DFT results

With rev-vdW-DF2, we obtain for W2S2TeSe in Imm2, #44 a mixing enthalpy with respect to P-6m2 WSSe and P-6m2 WSTe of -1.716 meV atom⁻¹.